Q: What does DFT-r2SCAN give for Sr2MgAu4Ga3 (space group P-4m2)?
A: The width of hyperbolic range is 0.00 eV and the mean interband ε2 from 800 to 2500 nm is 35.

Q: What does DFT-r2SCAN give for SrZn2Ga5 (space group Immm)?
A: The width of hyperbolic range is 0.08 eV and the mean interband ε2 from 800 to 2500 nm is 60.

Task: estimate the DFT-r2SCAN result for RhGaSn3 (space group C2/m).
Answer: width of hyperbolic range 0.00 eV and mean interband ε2 from 800 to 2500 nm 46

Task: estimate the DFT-r2SCAN result for Zr2BS (space group R-3m).
Answer: width of hyperbolic range 0.50 eV and mean interband ε2 from 800 to 2500 nm 3.5

Task: estimate the DFT-r2SCAN result for LaAu2GaAl (space group I-4m2).
Answer: width of hyperbolic range 0.00 eV and mean interband ε2 from 800 to 2500 nm 27

Q: What does DFT-r2SCAN give for ErNiC2 (space group Amm2)?
A: The width of hyperbolic range is 0.74 eV and the mean interband ε2 from 800 to 2500 nm is 6.2.

Task: estimate the DFT-r2SCAN result for Sr3Rh7B2 (space group R-3m).
Answer: width of hyperbolic range 0.00 eV and mean interband ε2 from 800 to 2500 nm 48

Task: estimate the DFT-r2SCAN result for LaZn12 (space group I4/mmm).
Answer: width of hyperbolic range 0.00 eV and mean interband ε2 from 800 to 2500 nm 45

Task: estimate the DFT-r2SCAN result for CaIrZnAl (space group C2/m).
Answer: width of hyperbolic range 0.00 eV and mean interband ε2 from 800 to 2500 nm 35

Task: estimate the DFT-r2SCAN result for PtPb2 (space group I4/mcm).
Answer: width of hyperbolic range 0.00 eV and mean interband ε2 from 800 to 2500 nm 52

Q: What does DFT-r2SCAN give for La2C2S (space group C2/c)?
A: The width of hyperbolic range is 0.74 eV and the mean interband ε2 from 800 to 2500 nm is 13.

Q: What does DFT-r2SCAN give for PdAu2Ga4 (space group C2/m)?
A: The width of hyperbolic range is 0.00 eV and the mean interband ε2 from 800 to 2500 nm is 47.

Task: estimate the DFT-r2SCAN result for La2AgZn3Sn4 (space group P-4m2).
Answer: width of hyperbolic range 0.00 eV and mean interband ε2 from 800 to 2500 nm 38

Task: estimate the DFT-r2SCAN result for ZrTiCu (space group P4/mmm).
Answer: width of hyperbolic range 0.00 eV and mean interband ε2 from 800 to 2500 nm 47

Q: What does DFT-r2SCAN give for Sr2Pt3ZnGa4 (space group P-4m2)?
A: The width of hyperbolic range is 0.00 eV and the mean interband ε2 from 800 to 2500 nm is 40.

Q: What does DFT-r2SCAN give for YScRh (space group P21/m)?
A: The width of hyperbolic range is 0.00 eV and the mean interband ε2 from 800 to 2500 nm is 27.

Task: estimate the DFT-r2SCAN result for Nb3MoGa (space group Imma).
Answer: width of hyperbolic range 0.00 eV and mean interband ε2 from 800 to 2500 nm 57

Q: What does DFT-r2SCAN give for ScPt2Cu (space group P4/mmm)?
A: The width of hyperbolic range is 0.00 eV and the mean interband ε2 from 800 to 2500 nm is 21.

Q: What does DFT-r2SCAN give for La2Au2Ga3 (space group C2/m)?
A: The width of hyperbolic range is 0.00 eV and the mean interband ε2 from 800 to 2500 nm is 43.

Q: What does DFT-r2SCAN give for Sr2NiPdAl4 (space group Amm2)?
A: The width of hyperbolic range is 0.00 eV and the mean interband ε2 from 800 to 2500 nm is 35.

Task: estimate the DFT-r2SCAN result for ScRuAuZn (space group Pmmm).
Answer: width of hyperbolic range 0.00 eV and mean interband ε2 from 800 to 2500 nm 38

Task: estimate the DFT-r2SCAN result for PtInAl (space group Pnma).
Answer: width of hyperbolic range 0.00 eV and mean interband ε2 from 800 to 2500 nm 47

Q: What does DFT-r2SCAN give for Y2Au3Ga4Al (space group P-4m2)?
A: The width of hyperbolic range is 0.00 eV and the mean interband ε2 from 800 to 2500 nm is 25.

Q: What does r2SCAN+rVV10 give for PdSn6Bi2 (space group P-62m)?
A: The width of hyperbolic range is 0.00 eV and the mean interband ε2 from 800 to 2500 nm is 89.